Mg2MoRu (P4mm)
functional: DFT (r2SCAN)
interband ε2 (3 eV): 24
interband ε2 (5 eV): 10

MnIrO4 (Cmmm)
functional: r2SCAN+U
interband ε2 (3 eV): 6.0
interband ε2 (5 eV): 5.3

VRhIr4 (No. 65)
functional: DFT (r2SCAN)
interband ε2 (3 eV): 25
interband ε2 (5 eV): 7.7

Sc3Ni4Ge2Si2 (Immm)
functional: DFT (r2SCAN)
interband ε2 (0.5 eV): 30
interband ε2 (0.75 eV): 18
interband ε2 (1 eV): 19
interband ε2 (1.25 eV): 23
interband ε2 (1.5 eV): 23
interband ε2 (2 eV): 19

V3MnFe2 (P4/mmm)
functional: DFT (r2SCAN)
interband ε2 (3 eV): 25
interband ε2 (5 eV): 10

YAg6Al4 (No. 187)
functional: DFT (r2SCAN)
interband ε2 (3 eV): 12
interband ε2 (5 eV): 4.7

Mg2B (No. 160)
functional: DFT (r2SCAN)
interband ε2 (3 eV): 4.0
interband ε2 (5 eV): 1.1

Zr3Se (No. 62)
functional: DFT (r2SCAN)
interband ε2 (0.5 eV): 52
interband ε2 (0.75 eV): 45
interband ε2 (1 eV): 38
interband ε2 (1.25 eV): 32
interband ε2 (1.5 eV): 29
interband ε2 (2 eV): 25

La3ZnAl3Ge2 (P-62m)
functional: DFT (r2SCAN)
interband ε2 (3 eV): 18
interband ε2 (5 eV): 7.0

BaBiAs (No. 12)
functional: r2SCAN+rVV10
interband ε2 (0.5 eV): 38
interband ε2 (0.75 eV): 28
interband ε2 (1 eV): 21
interband ε2 (1.25 eV): 15
interband ε2 (1.5 eV): 16
interband ε2 (2 eV): 11

Hf2CuAl3 (Cm)
functional: DFT (r2SCAN)
interband ε2 (3 eV): 15
interband ε2 (5 eV): 12

Sc2Zr3Zn2 (No. 160)
functional: DFT (r2SCAN)
interband ε2 (3 eV): 16
interband ε2 (5 eV): 6.7

NbNi2B2 (Cmc21)
functional: DFT (r2SCAN)
interband ε2 (0.5 eV): 59
interband ε2 (0.75 eV): 56
interband ε2 (1 eV): 44
interband ε2 (1.25 eV): 37
interband ε2 (1.5 eV): 32
interband ε2 (2 eV): 22

Nb3IrN (No. 63)
functional: DFT (r2SCAN)
interband ε2 (3 eV): 19
interband ε2 (5 eV): 13

ScPd8In2 (C2/m)
functional: DFT (r2SCAN)
interband ε2 (3 eV): 14
interband ε2 (5 eV): 6.0

BaAg3 (No. 166)
functional: DFT (r2SCAN)
interband ε2 (0.5 eV): 42
interband ε2 (0.75 eV): 52
interband ε2 (1 eV): 33
interband ε2 (1.25 eV): 21
interband ε2 (1.5 eV): 12
interband ε2 (2 eV): 7.0